Calculated properties

HSE06 hybrid DFT predicts that orthorhombic HfK2O5Ti (Cmc21) has a theoretical band gap of 5.39 eV. HSE06 hybrid DFT predicts that triclinic C32H36Cl2N4O4Ru (P-1) has a theoretical band gap of 1.93 eV. r2SCAN meta-GGA gives Ti4TaAg3 (P4/mmm) a theoretical band gap of 0.00 eV. HSE06 hybrid DFT gives PbP2Te4 (R-3m) (on the lattice of PbAs2Te4) a theoretical band gap of 0.59 eV. MS-B86bl predicts that cubic O2W (Fm-3m) (under biaxial strain of -1% in the (001) plane) has a theoretical band gap of 0.00 eV. HSE06 hybrid DFT gives tetragonal CdF8HfLi2 (I-4) a theoretical band gap of 8.19 eV. r2SCAN+rVV10 predicts that FrNbOBr4 (C2) has a theoretical band gap of 2.10 eV. r2SCAN meta-GGA gives orthorhombic AgBa2CoN2 (Pmmm) a theoretical band gap of 0.00 eV.